compound; symmetry; system; theory; remark; result
MnGaGe; P4/nmm; -0.8% uniaxial strain along [100]; r2SCAN meta-GGA; without LO-TO splitting; highest phonon wavenumber at q = 0 (without LO–TO splitting) 260 1/cm
tetragonal BaMgBiF; P4/nmm, #129; La_Ba, in the growth that favours it most; r²SCAN+rVV10 with HSE06 band edges; further charges may be stable; formation energy for E_F in the middle of the band gap 0.14 eV
orthorhombic BaMg2Se3; Immm, #71; -; r2SCAN meta-GGA; -; ε_inf 5.24
monoclinic Rb2CrPu3O12; C2/m, #12; -; r2SCAN meta-GGA; -; "valence-band hole effective mass at an angle of 14° to c 2.0 m_0; effective hole mass along a direction tilted 14° from the normal to the b–c plane 7.5 m_0; b-axis hole effective mass 8.7 m_0"
cubic Ba4ScNb3O12; Im-3m, #229; -; r2SCAN meta-GGA; -; calculated VBM–CBM gap 0.0 eV
columbite TiO2; -; Ga_Ti, in the growth that favours it most; r²SCAN with HSE06 band edges; -; formation energy for E_F in the middle of the band gap 0.45 eV
monoclinic Mg7Si4O14(OH)2; C2, #5; -; BLYP; in the model cell's axes, which needn't be the real crystal's; "single-crystal elastic constant C11 223 GPa; single-crystal elastic constant C12 53.3 GPa; single-crystal elastic constant C13 72.0 GPa; single-crystal elastic constant C33 254 GPa; single-crystal elastic constant C44 76.4 GPa; single-crystal elastic constant C66 73.9 GPa"
trigonal Ba8Pt8WTe7O48; P312, #149; -; r²SCANh; -; ΔE_f -1.6 eV/atom